Computed values

[WC] cubic TiSrO₃: cell volume = 59.26 Å³, number of atoms in the cell = 5
[DFT (PBEsol)] Bi-IV (Cmce): cell volume (16 atoms) = 493.6 Å³, volume per atom = 30.85 Å³